First-principles data

At the vdW-DF2 level, Bi1 O6 Sr2 Ti1 (space group #123) shows a conventional cell volume of 154.0 Å³ and a number of atoms in the cell of 10.
At the r²SCAN+D4 level, Cu2 Si1 Sr1 Te4 (space group #23) shows a volume of the conventional unit cell of 462.5 Å³ and a number of atoms in the cell of 16.
At the r²SCAN level, In4GaN5 (space group Cmc21) shows a volume of the conventional unit cell of 585.2 Å³, a number of formula units Z of 4 and a volume per atom of 14.63 Å³.
According to r²SCAN+U, Br1 Cu1 H2 K1 O6 Se2 (space group #13) has a volume of the conventional unit cell (Z = 2) of 391.8 Å³.
At the SevenNet-l3i5 (machine-learned potential) level, ordered Sn0.5Ge0.5Te (space group #160) shows a conventional cell volume (hexagonal axes) of 735.6 Å³ and a number of atoms in the cell of 24.
At the r²SCAN+rVV10 level, Fe1 H1 Mg3 O5 (space group #164) shows a volume of the unit cell of 191.2 Å³, a number of atoms in the cell of 20 and a volume per atom of 9.560 Å³.
According to PET-OMAD-S (machine-learned potential), Ge1 S1 Se1 Sn1 (space group #160) has a unit cell volume (hexagonal axes, 12 atoms) of 273.7 Å³.
According to PBEsol, Al2 Ga3 In1 Sb6 (space group #157) has a unit-cell volume (Z = 1) of 357.3 Å³.
According to r²SCAN, Ir1 Mg2 Pd1 (space group #123) has a conventional cell volume of 60.32 Å³ and a number of formula units Z of 1.
According to HSEsol, NbP2 (space group C2/m) has a unit cell volume (Z = 4) of 185.5 Å³ and a volume per atom of 15.46 Å³.
At the PBEsol level, As6 Ga7 N1 (space group #119) shows a volume of the unit cell of 579.3 Å³ and a number of atoms in the cell of 28.
At the r²SCAN level, Ge1 Ni3 S4 (space group #38) shows a unit cell volume (16 atoms) of 265.8 Å³ and a volume per atom of 16.61 Å³.
At the r²SCAN level, Al1 Ca2 O5 V1 (space group #46) shows a volume of the conventional unit cell of 429.1 Å³ and a number of atoms in the cell of 36.
At the LDA level, Heusler Ni2TiGa (space group #225) shows a volume of the conventional unit cell of 189.9 Å³ and a number of atoms in the cell of 16.
At the r²SCAN level, Ir1 La2 Si3 (space group #191) shows a cell volume V (12 atoms) of 260.9 Å³.
At the r²SCAN+D3(BJ) level, At4 La1 Se3 Te1 Y3 (space group #8) shows a conventional cell volume of 897.1 Å³ and a number of atoms in the cell of 24.
At the rMS-RPBEl level, Ba1 Ca2 Li1 Sr1 (space group #123) shows a unit cell volume (5 atoms) of 254.2 Å³.
According to r²SCAN+U, B4 Fe1 O7 (space group #11) has a cell volume (Z = 2) of 184.8 Å³.
According to mBEEF, cubic Laves phase LaIr2 has a volume of the unit cell of 439.7 Å³ and a number of atoms in the cell of 24.
According to rev-vdW-DF2, F4 Li2 Mg1 (space group #166) has a cell volume V (hexagonal axes) of 216.1 Å³ and a number of atoms in the cell of 21.
At the PET-MAD-S 1.6 (machine-learned potential) level, PtPdSi2 (space group Pmn21) shows a unit cell volume (Z = 2) of 119.2 Å³.
At the r²SCAN level, Cd1 Cu1 Se4 Ti1 (space group #82) shows a volume of the unit cell of 365.6 Å³ and a number of atoms in the cell of 14.
According to PBE, rock-salt titanium nitride (space group #225) has a volume of the conventional unit cell (Z = 4) of 76.95 Å³.
At the r²SCAN level, Li5 Mn6 O16 (space group #155) shows a cell volume V (hexagonal axes, 162 atoms) of 1588 Å³ and a volume per atom of 9.800 Å³.
At the HSE06 level, MgCd2Sn2Se5 (space group R-3m) shows a conventional cell volume (hexagonal axes) of 726.3 Å³ and a number of atoms in the cell of 30.
At the PBEsol level, In5GaP6 (space group P31m) shows a unit cell volume (Z = 1) of 292.9 Å³ and a volume per atom of 24.41 Å³.
At the MACE-MPA-0 (machine-learned potential) level, In1 N5 Sc2 Y2 (space group #71) shows a volume of the conventional unit cell (20 atoms) of 263.6 Å³.
At the r²SCAN level, Au6 Mn1 Ti1 (space group #123) shows a unit cell volume (8 atoms) of 138.5 Å³.
According to r²SCAN+rVV10, Hg1 Si1 Te4 Tl2 (space group #121) has a cell volume of 502.9 Å³ and a number of atoms in the cell of 16.
At the r²SCAN level, Pr2 S7 Si2 (space group #2) shows a cell volume (44 atoms) of 999.7 Å³.
According to HSE06, Mg5 Pd3 Y1 Zn3 (space group #44) has a cell volume (Z = 2) of 428.2 Å³.
At the PBEsol level, BaCo2Bi2O (space group P4/mmm) shows a cell volume V (Z = 1) of 128.9 Å³.